DFT results

Crystal & Symmetry & Method & Result \\
\hline
Na$_3$Cu(NO$_3$)(P$_2$O$_7$)·3H$_2$O & #11 & r2SCAN+U & volume of the unit cell 561.1 Å³; number of atoms in the cell 52 \\
MnFe$_4$CoSb$_4$ & #82 & r2SCAN meta-GGA & volume of the unit cell 376.0 Å³; number of atoms in the cell 20 \\
ordered Mg$_{0.5}$Zn$_{0.5}$Ni & #139 & r2SCAN meta-GGA & volume of the unit cell 99.28 Å³; number of atoms in the cell 8 \\
La$_2$YAlO$_6$ & #14 & DFT (PBEsol) & volume of the unit cell (Z = 2) 257.7 Å³ \\
α-quartz BeF2 & P3121 & r2SCAN meta-GGA & volume of the unit cell 97.56 Å³; number of formula units Z 3 \\
Ta$_3$Ti$_3$Ir$_2$ & #155 & MACE-MPA-0 (machine-learned potential) & volume of the unit cell (hexagonal axes) 391.7 Å³; number of atoms in the cell 24 \\
Rb2US2Cl4 & C2/m & r2SCAN+rVV10 & volume of the unit cell (Z = 2) 517.1 Å³ \\
titanium monoaluminide (TiAl) & #166 & r2SCAN meta-GGA & volume of the unit cell (hexagonal axes, 12 atoms) 202.0 Å³; volume per atom 16.83 Å³ \\
manganese monosulfide (MnS) & #36 & DFT (PBEsol) & volume of the unit cell (Z = 4) 154.8 Å³ \\
Mg$_4$Zn$_4$Se$_7$Te & #156 & r2SCAN meta-GGA & volume of the unit cell 404.1 Å³; number of formula units Z 1 \\
Ti2V10CrMo3 & Pmmm & PET-OMat-S (machine-learned potential) & volume of the unit cell 225.2 Å³; number of atoms in the cell 16; volume per atom 14.08 Å³ \\
Sc$_3$Al$_5$ & #62 & r2SCAN meta-GGA & volume of the unit cell (32 atoms) 597.8 Å³ \\